First-principles data

| compound | space group | theory | result |
|---|---|---|---|
| hexagonal lutetium monotelluride (LuTe) | P6_3/mmc | GGA-PBEsol | volume of the conventional unit cell 105.8 Å³; number of atoms in the cell 4; volume per atom 26.45 Å³ |
| tetragonal TaP4 | P4/mmm | MACE-MPA-0 (machine-learned potential) | unit cell volume (5 atoms) 83.81 Å³; volume per atom 16.76 Å³ |
| Rb3Hg2 | Immm | r²SCAN | unit cell volume (Z = 2) 487.2 Å³; volume per atom 48.72 Å³ |
| rhombohedral Ge3NO4F3 | R3 | rev-vdW-DF2 | volume of the conventional unit cell (hexagonal axes, Z = 3) 547.5 Å³ |
| SrGa2SiN4 | I-42m | PET-MAD-S 1.6 (machine-learned potential) | unit cell volume 194.7 Å³; number of atoms in the cell 16 |
| orthorhombic Sc4ZrTi6Mn5P8 | Cmm2 | GGA-PBEsol | unit cell volume (Z = 2) 687.1 Å³ |
| hexagonal GaAl2N3 | P6_3mc | HSE | cell volume V 128.4 Å³; number of atoms in the cell 12 |
| pyrite-type CdSe2 | - | r²SCAN+rVV10 | conventional cell volume (12 atoms) 292.7 Å³ |
| zinc-blende aluminum phosphide | F-43m | GFN1-xTB (tight binding) | volume of the unit cell 172.1 Å³; number of atoms in the cell 8 |
| orthorhombic Ag2GeTe2O | Cmc2_1 | GGA-PBEsol | volume of the conventional unit cell 604.9 Å³; number of atoms in the cell 24; volume per atom 25.20 Å³ |
| tetragonal K2TiAt6 | P4/mnc | r²SCAN+rVV10 | unit cell volume (Z = 2) 746.5 Å³ |
| rhombohedral PbGe3 | R3m | LDA | cell volume V (hexagonal axes) 612.5 Å³; number of formula units Z 6 |